Calculated properties

- Rb2Ni2US4 (C2/m, no. 12): r2SCAN spin polarization at EF -100 %
- Mg0.244Zn0.756Se (F-43m, no. 216), random alloy: r2SCAN+rVV10 enthalpy of mixing 10.4 meV atom⁻¹, ΔH_mix/[x(1 − x)] 0.113 eV per shared site, density 4.79 g/cm³, excess volume relative to Vegard's law 0.0 %
- InSe on BiOBr: r2SCAN+rVV10 with HSE06 band edges (remark: this method failed a lab check: barrier for holes) valence band lineup (BiOBr measured from InSe) -1.469 eV
- perovskite sodium uranate(V): r2SCAN+U C44 44.2 GPa, C55 87.3 GPa, C66 46.0 GPa
- Ho-211 (BaHo2CuO5), 300 K: r2SCAN phonon thermal conductivity 4.5 W/m·K, lattice contribution to thermal conductivity in the isotopically pure limit 4.5 W/m·K, lattice thermal conductivity of a polycrystal with 100 nm grains 2.9 W/m·K, lattice heat diffusivity 1.7 mm²/s, isochoric heat capacity per unit volume 2.58 MJ/(m³ K), heat-capacity-weighted anharmonic linewidth (% of frequency) 2.1
- tetragonal platinum monosulfide: HSE06 high-frequency relative permittivity 10.4, RI 3.23, birefringence magnitude 0.540, electronic zero-frequency reflectivity R(0) 0.278, clamped-ion polarisability 6.76 Å³ per formula unit
- Sr2Mg2Ga (C2/c): r2SCAN width of the photon-energy range with hyperbolic dispersion 0.00 eV, average interband ε₂ between 800 and 2500 nm 37
- HgSb2Se2Cl2 (C2/m, no. 12), +0.8% isotropic strain within the (001) plane: PET-OMAD-S+D3(BJ) (machine-learned potential) V/N 25.5 Å3/atom
- RbAuCl4 (rubidium tetrachloroaurate) (C2/c, no. 15): r2SCAN+rVV10 mean net atomic charge of Rb from Bader analysis 0.88 e, mean net atomic charge of Au from Bader analysis 0.83 e, mean net atomic charge of Cl from Bader analysis -0.43 e
- La2Ag4Zn3In (P-4m2, no. 115): r2SCAN width of the photon-energy range with hyperbolic dispersion 0.00 eV, average interband ε₂ between 800 and 2500 nm 35
- CdZn3SeTe3 (R3m), Ga substituting for Cd, 1 in 4: HSE06 theoretical largest energy gap near the Fermi level 0.913 eV, theoretical E_gap (HOMO-LUMO) 0.000 eV
- Ge2MoN4 (P63/mmc): HSE06 theoretical band gap Eg 1.26 eV
- Fe2V4O13 (iron tetrapolyvanadate) (P21/c, no. 14): r2SCAN+U C44 19.6 GPa, C55 28.0 GPa, C66 40.4 GPa, C15 16.5 GPa, C25 12.8 GPa, C35 24.3 GPa
- LaS2 (Pnma): r2SCAN + spin-orbit coupling (remark: The undoped crystal's own electrons and holes change the coefficient by 10 μV/K or more up to 10¹⁸ per cm³ at 900 K, and the second set's often at heavier doping and lower temperature too. Those values hang on the gap, and on giving electrons and holes the same relaxation time. r2SCAN usually makes a gap too narrow. HSE06 gives these bands a gap of 1.30 eV) thermopower S (undoped, b direction, 600 K) -790 μV K⁻¹, thermopower S (undoped, b direction, 900 K) -561 μV K⁻¹, thermopower S (undoped, c direction, 600 K) -201 μV K⁻¹, thermopower S (undoped, c direction, 900 K) -130 μV K⁻¹
- ScMg5Au6 (Immm, no. 71): r2SCAN colour parameter L* 91, CIELAB a* (+ red, − green) -1, CIELAB yellow-blue coordinate b* 4, chroma (C*ab) 4
- CuBe2GaSe4 (I-42m, no. 121): r2SCAN maximum Pockels coefficient r_max 0.85 pm/V, max. electro-optic FOM (n³r) 15.7 pm/V, maximum n³r/ε with ε along the applied field 1.70 pm/V
- EuAl2As2O7 (R32, no. 155): r2SCAN mean net atomic charge of Eu from Bader analysis 1.70 e, mean net atomic charge of Al from Bader analysis 2.56 e, mean net atomic charge of As from Bader analysis 1.77 e, mean net atomic charge of O from Bader analysis -1.48 e
- half-Heusler MgCuSn: PBEsol density 5.89 g/cm³, energy relative to competing phases -38 meV atom⁻¹, Fermi-level density of states 0.33 per eV per atom
- Kr (krypton) (Fm-3m, no. 225): r2SCAN+rVV10 V/N 43.5 Å3/atom
- Ga2Al3P5 (R3m), at 4 GPa: TASK theoretical direct band gap 3.132 eV
- FeGa3 (iron trigallide) (P42/mnm, no. 136): rev-vdW-DF2 theoretical Eg^dir 0.67 eV
- Mg8Ir2In (C2/m), 193Ir Mössbauer spectrum: r2SCAN isomer shift (IS) at the Ir site relative to Ir metal 1.32 mm/s
- NiCuGa4 (I4/mcm, no. 140): r2SCAN N(EF) 0.43 per eV per atom
- GeBrF (Pna21, no. 33): r2SCAN+rVV10, harmonic frequency of the lowest-lying optic mode at the Brillouin-zone centre (r²SCAN, imaginary taken as negative) 27 cm⁻¹, frequency of the top phonon branch at Γ at the r2SCAN level, ignoring LO-TO splitting 434 cm⁻¹, ω_min at cell-doubling q-points (r2SCAN, negative if imaginary) 19 cm⁻¹, r2SCAN imaginary soft-mode frequency (most negative value, 0 if none) 0 cm⁻¹, phonon cutoff frequency from r2SCAN 480 cm⁻¹, ⟨ωph⟩ (r2SCAN) 160 cm⁻¹
- C2MgN2Se2 (P21/c, no. 14), under 3 GPa: HSE06+BSE binding energy E_bind of the lowest momentum-direct exciton 0.551 eV, n at 589 nm including e–h interaction 2.296
- Sc3Ru3SiP2 (P-62m, no. 189): r2SCAN interband part of Im ε(ω) at a photon energy of 0.5 eV 7.1, interband part of Im ε(ω) at a photon energy of 0.75 eV 7.2, interband part of Im ε(ω) at a photon energy of 1 eV 6.3, interband part of Im ε(ω) at a photon energy of 1.25 eV 8.8, interband part of Im ε(ω) at a photon energy of 1.5 eV 14, interband part of Im ε(ω) at a photon energy of 2 eV 24
- InGaSeS (P3m1): HSE06 theoretical band gap Eg 1.40 eV
- MnGaSi (Fdd2): r2SCAN formation energy -0.08 eV/atom
- Ni9RhPt2 (P4/mmm, no. 123): r2SCAN average QTAIM atomic volume of Ni 10.4 Å³, average QTAIM atomic volume of Rh 14.5 Å³, average QTAIM atomic volume of Pt 16.7 Å³
- CdPb3Se2STe (Cm, no. 8): PBEsol lowest optical phonon frequency at Γ (imaginary shown as negative) 28.89 cm⁻¹
- MgMn4O8 (Pm, no. 6): r2SCAN+U shifted to the HSE06 gap long-wavelength refractive index 2.32, high-frequency relative permittivity 5.40, optical constant n at 589 nm 2.48, long-wavelength Δn 0.345, birefringence at 589 nm 0.378, absorption threshold for vertical transitions at α = 1 μm⁻¹ 2.73 eV
- triclinic La2W2O9: r2SCAN electron polaron level below the CBM 1.48 eV, self-trapping energy of the electron polaron 0.61 eV